- cubic barium titanium tin oxide Ba$_{2}$TiSnO$_{6}$ [Fm$\bar{3}$m]: r2SCAN + SOC Δ$_{SO}$ 0.018 eV, spin splitting ΔE$_{VB}$ 0.00 meV, linear-in-k valence-band spin-splitting parameter 0.00 eV Å, conduction band spin-splitting energy 0.00 meV, conduction-band spin-splitting constant α 0.00 eV Å
- Be3N2 [Ia-3]: r2SCAN + SOC Δ$_{SO}$ 0.019 eV, spin splitting ΔE$_{VB}$ 0.00 meV, linear-in-k valence-band spin-splitting parameter 0.00 eV Å, conduction band spin-splitting energy 0.00 meV, conduction-band spin-splitting constant α 0.00 eV Å
- YScSe3 [C2]: r2SCAN + SOC Δ$_{SO}$ 0.43 eV, spin splitting ΔE$_{VB}$ 0.00 meV, linear-in-k valence-band spin-splitting parameter 0.11 eV Å, conduction band spin-splitting energy 0.00 meV
- tetragonal thorium aluminum carbide ThAl$_{4}$C$_{4}$ [I4/m]: r2SCAN + SOC Δ$_{SO}$ 0.17 eV, spin splitting ΔE$_{VB}$ 0.00 meV, linear-in-k valence-band spin-splitting parameter 0.00 eV Å, conduction band spin-splitting energy 0.00 meV, conduction-band spin-splitting constant α 0.00 eV Å
- monoclinic Hf$_{2}$Rh$_{2}$SbAs [Pm]: r2SCAN + SOC Δ$_{SO}$ 0.056 eV, spin splitting ΔE$_{VB}$ 13 meV, linear-in-k valence-band spin-splitting parameter 0.21 eV Å, conduction band spin-splitting energy 0.00 meV
- Nowotny–Juza LiZnP: r2SCAN + SOC Δ$_{SO}$ 0.040 eV, spin splitting ΔE$_{VB}$ 0.00 meV, conduction band spin-splitting energy 0.00 meV
- trigonal sodium palladium sulfide NaPd$_{2}$S$_{3}$ [P$\bar{3}$m1]: r2SCAN + SOC Δ$_{SO}$ 0.093 eV, spin splitting ΔE$_{VB}$ 0.00 meV, linear-in-k valence-band spin-splitting parameter 0.00 eV Å, conduction band spin-splitting energy 0.00 meV, conduction-band spin-splitting constant α 0.00 eV Å
- Zn4Te3Se [P-43m]: r2SCAN + SOC Δ$_{SO}$ 0.77 eV, spin splitting ΔE$_{VB}$ 0.00 meV, conduction band spin-splitting energy 0.00 meV
- monoclinic indium gallium arsenide InGa$_{2}$As$_{3}$ [Cc]: r2SCAN + SOC Δ$_{SO}$ 0.33 eV, spin splitting ΔE$_{VB}$ 0.00 meV, linear-in-k valence-band spin-splitting parameter 0.13 eV Å, conduction band spin-splitting energy 0.00 meV
- cubic K$_{3}$SeF [Pm$\bar{3}$m]: r2SCAN + SOC Δ$_{SO}$ 0.32 eV, spin splitting ΔE$_{VB}$ 0.00 meV, linear-in-k valence-band spin-splitting parameter 0.00 eV Å, conduction band spin-splitting energy 0.00 meV, conduction-band spin-splitting constant α 0.00 eV Å
- rhombohedral SrLaPSe [R3m]: r2SCAN + SOC Δ$_{SO}$ 0.16 eV, spin splitting ΔE$_{VB}$ 0.00 meV, conduction band spin-splitting energy 0.00 meV, conduction-band spin-splitting constant α 0.11 eV Å
- Sr8Sb5I [I-4]: r2SCAN + SOC Δ$_{SO}$ 0.51 eV, spin splitting ΔE$_{VB}$ 0.00 meV, conduction band spin-splitting energy 0.00 meV
- AgInGeSe4 [I-4]: r2SCAN + SOC Δ$_{SO}$ 0.28 eV, spin splitting ΔE$_{VB}$ 13 meV, linear-in-k valence-band spin-splitting parameter 0.22 eV Å, conduction band spin-splitting energy 0.00 meV, conduction-band spin-splitting constant α 0.06 eV Å
- HgInSI [P3m1]: r2SCAN + SOC Δ$_{SO}$ 0.90 eV, spin splitting ΔE$_{VB}$ 0.00 meV, conduction band spin-splitting energy 8 meV, conduction-band spin-splitting constant α 0.37 eV Å
- Ca4SbNTe [Cmcm]: r2SCAN + SOC Δ$_{SO}$ 0.38 eV, spin splitting ΔE$_{VB}$ 0.00 meV, linear-in-k valence-band spin-splitting parameter 0.00 eV Å, conduction band spin-splitting energy 0.00 meV, conduction-band spin-splitting constant α 0.00 eV Å